Computed values

cubic Cr3Si(100) deposited on W(100) [Im-3m], coincidence cell 2 by r2SCAN+rVV10 => ideal work of separation 6.48 J/m2, shortest nearest-neighbor distance across the interface 2.54 Å, Φ(film) − Φ(substrate) -0.392 eV
tetragonal Ga4AgBa2Ge3 (P-4m2, #115) by r2SCAN => density ρ 6.35 g/cm³
monoclinic In2Si2O7 (C2/m, #12) by r2SCAN shifted to the HSE06 gap => refractive index extrapolated to infinite wavelength 1.74, high-frequency dielectric constant ε∞ 3.02, RI at 589 nm 1.76, Δn (long-wavelength limit) 0.064, refractive-index anisotropy at 589 nm 0.069, Abbe value 54
Ti5Rh6Pd (Immm) by r2SCAN => optical reflectivity R at 450 nm 56 %, optical reflectivity R at 550 nm 52 %, optical reflectivity R at 633 nm 54 %, optical reflectivity R at 650 nm 55 %
triclinic TlC3H2Se (P-1, #2), free holes by HSE06+SOC => maximum PF/τ at 300 K 13 ×10¹⁰ W/(m K² s), maximum PF/τ at 600 K 28 ×10¹⁰ W/(m K² s), maximum PF/τ at 900 K 38 ×10¹⁰ W/(m K² s)
orthorhombic Ru3Ti2Ge (Cmmm, #65) by r2SCAN (remark: metallic, and in good metals electrons carry most of the heat) => bulk/shear modulus ratio 1.91, P-wave velocity VP 6.60 km s⁻¹, transverse wave speed cT 3.66 km s⁻¹, average speed of sound 4.08 km s⁻¹, θ_Debye 504 K, minimum lattice contribution to the thermal conductivity 1.3 W/(m K)
Cu2BeSnTe4 (I-4) by r2SCANh => calculated E_gap 0.81 eV
cubic Lu8CNO6 (Fm-3m, #225) by SOGGA (remark: doubtful: it includes the strain energy of another functional's geometry) => enthalpy of mixing ΔH_mix from the Pm-3m end members Lu4NO3 and Lu4CO3 -3.422 meV atom⁻¹
orthorhombic IrCaO3 (Pnma, #62) by r2SCAN => lowest principal plasma energy 1.68 eV, second-largest principal plasma energy ħω_p as a fraction of the largest 0.91, total solar absorptance of a smooth, flat surface 68 %, luminous transmittance in daylight (10 nm film) 56 %, negative of the ratio of the real to the imaginary part of the permittivity at 633 nm 0.00, R(633 nm) 24 %
rhombohedral MoIn6O12 (R-3, #148), C dopant on an O site, 18f (0.02, 0.18, 0.88) by r2SCAN with HSE06 band edges => zero-phonon energy for hole capture at a centre of charge +3 2.84 eV, Franck–Condon shift for hole capture at charge +3 1.01 eV, mean phonon energy ħω for hole capture at q = +3 72 meV, lower bound on the Huang–Rhys factor S for hole capture in charge state +3 14.1, classical hole capture barrier from the configuration coordinate diagram (initial charge +3) 0.83 eV, PL peak position for radiative hole capture by the +3 charge state 1.83 eV
orthorhombic BiAs (Pnma, #62) by r2SCAN => formation enthalpy 0.01 eV/atom
α-WC by MS-PBEl => density of states within about 0.4 eV of the Fermi energy 0.158 states/eV per atom